DFT results

Crystal; Space group; Theory; Remark; Result
w-boron nitride; -; DFT-r2SCAN; -; magnetic moment 0.00 μB per formula unit
tetragonal CaSc2Ti2Rh5; P4/mmm, no. 123; DFT-r2SCAN; -; total magnetic moment 0.00 μB per formula unit
rhombohedral zinc hexafluorostannate; R-3, no. 148; rev-vdW-DF2; -; net moment 0.00 μB/formula unit
Li2SiO3; Cc; DFT-r2SCAN; -; magnetic moment 0.00 μB per formula unit
triclinic NiV2O4(SO3)2; P-1, no. 2; r²SCAN+U; -; total spin moment 0.00 μB/formula unit
cubic Zr3Au2Al; Fd-3m, no. 227; DFT-r2SCAN; -; total spin moment per formula unit 0.00 μB
tetragonal Co2Pd2Cu; P41212, no. 92; DFT-r2SCAN; -; magnetic moment 4.37 μB/formula unit
monoclinic Al2HfTe5; P21/m, no. 11; r²SCAN+rVV10; -; net magnetic moment 0.00 μB per formula unit
thortveitite-type chromium(II) diphosphate; -; rev-vdW-DF2+U; not the ground state; net moment 8.00 μB/formula unit
monoclinic NaFeCr2O8; C2/m, no. 12; DFT-HSE06; other calculations of this phase find no net moment; total magnetic moment 5.00 μB per formula unit
orthorhombic KMnZrSe3; Cmcm, no. 63; r²SCAN+rVV10; -; total magnetic moment 4.00 μB per formula unit
monoclinic SbBr2Cl; Cc, no. 9; PBE+D3; -; net moment 0.00 μB/formula unit